DFT results

| crystal | space group | theory | elastic stiffness constant C$_{11}$ [GPa] | elastic stiffness constant C$_{12}$ [GPa] | elastic stiffness constant C$_{13}$ [GPa] | elastic stiffness constant C$_{33}$ [GPa] | elastic stiffness constant C$_{44}$ [GPa] | elastic stiffness constant C$_{66}$ [GPa] |
|---|---|---|---|---|---|---|---|---|
| AlPS4 | I-4 | r2SCAN | 49.6 | 1.6 | 25.5 | 46.2 | 29.5 | 15.4 |